First-principles data

La1 Na1 Nb1 O6 Sc1 in R3
functional: MACE-MPA-0 (machine-learned potential)
remark: doubtful: the cell and its end members may not have kept one structure
mixing energy relative to NaLa2NbO6 and NaSc2NbO6 in the R3 structure: -16.08 meV per atom

Ba1 Se3 Ti1 in Pm-3m
functional: MACE-MPA-0 (machine-learned potential)
remark: without LO-TO splitting
maximum zone-center phonon frequency (no LO-TO splitting): 130 1/cm

C3 Mo4 Si3 Y2 in C2/c
functional: r2SCAN meta-GGA
mean net atomic charge of Y from Bader analysis: 1.65 e
mean net atomic charge of Mo from Bader analysis: 0.88 e
mean net atomic charge of Si from Bader analysis: -0.72 e
mean net atomic charge of C from Bader analysis: -1.55 e

N1 O1 S2 in P-1, external pressure of 2 GPa
functional: HSE06+D3(BJ)
theoretical band gap: 2.72 eV

C2H4LiNaO5 in P-1
functional: r²SCAN+rVV10
C45: -1.7 GPa
C46: 1.5 GPa
C56: 0.4 GPa

Cr3 Mn5 in Cmmm
functional: r2SCAN meta-GGA
reflectance (λ = 450 nm): 41 %
reflectance (λ = 550 nm): 31 %
reflectance (λ = 633 nm): 30 %
reflectance (λ = 650 nm): 31 %

amorphous Si4O5N2, interstitial Ag, mean over sites, Fermi level at the valence band's top, against fcc Ag
functional: r2SCAN meta-GGA
remark: the same calculation in HSE06 failed its lab check in oxides; a learned potential made the glass
E_form for charge state +2: 0.87 eV
E_form for charge state +1: -0.06 eV
E_form for charge state 0: 2.73 eV
E_form for charge state -1: 5.69 eV

C21H18O in P-1
functional: r²SCAN+rVV10
E_form: -0.05 eV/atom

Hf2 Si1 in I4/mcm
functional: r2SCAN meta-GGA
relative change in cell parameter a (%) for a relative volume change of 1%: 0.33
per cent change in c-axis length for a unit-cell volume change of 1 per cent: 0.34

cubic LiF (100)/trigonal CaZn2P2 (10-11) interface, coincidence cell 2
functional: r²SCAN+rVV10 with HSE06 band edges
VBO (film relative to the substrate): -5.84 eV
CBO (film relative to the substrate): 4.51 eV

TiC on AlGaN2 (10-10)
functional: r2SCAN meta-GGA
specific interface energy γi: 0.62 J/m2

pyrophyllite dehydroxylate (Al2Si4O11), F_O defect, 1a site, fractional coordinates 0, 0, 0, growth limit where the defect forms most readily
functional: r²SCAN+rVV10 with HSE06 band edges
remark: further charges may be stable
defect formation enthalpy with the Fermi energy at midgap: -0.04 eV

As1 Nb2 P7 Ta2 in P1
functional: DFT-LDA
remark: doubtful: it includes the strain energy of another functional's geometry
mixing energy relative to TaNbAs4 and TaNbP4 in the Cm structure: 7.668 meV per atom

Cu1 P15 in P-1
functional: r²SCAN+rVV10
energy above the hull (EAH): 30 meV per atom
cohesive energy (E_coh): 3.60 eV/atom
D_calc: 2.79 g/cc

PbZr/Al2O3 interface
functional: r²SCAN with HSE06 band edges
remark: a learned potential made the glass; doubtful
p-type Schottky barrier height: 4.27 eV

Cu2 Ge3 O8 in C2/m
functional: r²SCAN+U
maximum sphere-projected spin moment: 0.73 μ_B

CsRbZn2SbP in P3m1, 1 + 1 superlattice
functional: r2SCAN meta-GGA
D_calc: 4.423 g/cc
average nearest-neighbor distance: 2.917 angstrom
cell length a: 4.356 angstrom
lattice constant c: 11.47 angstrom
average bond length from P to its 3 closest atoms: 2.515 angstrom
average bond length from Sb to its 3 closest atoms: 2.515 angstrom

Cl3 N1 Ra3 in C2/m
functional: r²SCAN+rVV10
nearest-neighbour Ra–N distance: 2.45 angstrom
nearest-neighbour Ra–Cl distance: 3.17 angstrom

Cu3 F4 K2 O12 P4 in P2_1/c
functional: r2SCAN meta-GGA
remark: without LO-TO splitting
maximum zone-center phonon frequency (no LO-TO splitting): 1200 1/cm

C10H2CuF12O4 in P-1
functional: HSE06+D3(BJ)
net magnetic moment μ: 0.03 μB/atom

Ba2 O6 Po1 Pu1 in P-1
functional: r²SCAN+U
energy above the hull (EAH): 0.0 meV per atom
D_calc: 8.08 g/cc

Bi1 P2 Y3 in P-3m1
functional: r²SCAN+rVV10
ρλ along the worst axis: 89.1 ×10⁻¹⁶ Ω m²

ZnC3H9P2O6N·H2O in P-1
functional: HSE06+D3
E_form: -0.99 eV/atom

Hf1 S4 Sc2 in Cmmm
functional: r2SCAN meta-GGA
K0: 79 GPa